Simulation summary

According to r²SCAN, magnesite (CMgO3) (R-3c, rhombohedral) has a net magnetic moment of 0.00 μB/formula unit.